Computed values

Cr3N2 (C2/m) was studied in r2SCAN meta-GGA, where its highest spin moment in any atom-centred sphere equals 2.49 μB.